DFT results

Q: What does GGA-PBEsol give for ordered Hg$_{0.5}$Zn$_{0.5}$O (R3m)?
A: The E$_{form}$ is -0.79 eV atom⁻¹.